First-principles data

- orthorhombic lanthanum chromite, calculated at 600 K: r2SCAN+U κL ∥ a (within one 100 nm grain) 2.7 W/m·K, lattice contribution to the thermal conductivity along b within one grain of size 100 nm 2.2 W/m·K, intragranular κ_lat along the c axis (grain size 100 nm) 2.7 W/m·K
- MgTiNi2Sb2 (space group I-42d), at 600 K: r²SCAN κL ∥ a (within one 100 nm grain) 3.8 W/m·K, lattice contribution to the thermal conductivity along b within one grain of size 100 nm 3.8 W/m·K, intragranular κ_lat along the c axis (grain size 100 nm) 3.5 W/m·K